compound; space group; case; functional; remark; result
stannite CZGS; I4̄2m; F-for-S substitution, in the growth that favours it most; r²SCAN with HSE06 band edges; -; formation energy with Fermi level in mid gap 1.58 eV
antiperovskite Nd3InN; Pm-3m; -; r2SCAN meta-GGA; -; "interband ε2 (0.5 eV) 0.04; interband ε2 (0.75 eV) 0.45; interband ε2 (1 eV) 8.9; interband ε2 (1.25 eV) 18; interband ε2 (1.5 eV) 20; interband ε2 (2 eV) 32"
C₁₀H₆Cl₆HgN₂; P4̄b2; -; HSE06 hybrid DFT; -; "calculated least direct gap 4.37 eV; calculated band gap with spin-orbit coupling 4.10 eV; calculated least direct gap with spin-orbit coupling 4.32 eV"
La₅Ru₂Ag₂; Cmce; -; r2SCAN meta-GGA; -; "plasma frequency 2.33 eV; rms Fermi velocity 3.18 ×10⁵ m/s; resistivity times mean free path 31.5 ×10⁻¹⁶ Ω m²; lowest plasma frequency 1.68 eV; highest plasma frequency 2.94 eV; resistivity times mean free path along best axis 21.9 ×10⁻¹⁶ Ω m²"
Mg₂NiAg; Fm3̄m; neutral missing Mg atom, 32-atom cell, from the pure elements; PET-OMat-S (machine-learned potential); -; defect formation energy 1.86 eV
Gd12BiTa3O28; C2/m; -; r2SCAN meta-GGA; the magnetic order is undecided; "largest atomic moment 6.89 μB; magnetisation 0.54 T; lead of parallel spins over the best other order -3 meV per magnetic atom"
Cs₂TlCl₅; Pnma; -; r²SCAN+rVV10 and r²SCAN; -; "strongest infrared line 76 cm-1; strongest infrared line's intensity 166 km/mol; total infrared intensity 952 km/mol; highest polar longitudinal frequency 279 cm-1"
Mg₅Ag₂Ga₅; C2/m; -; r2SCAN meta-GGA; -; resistivity times mean free path along worst axis 15.4 ×10⁻¹⁶ Ω m²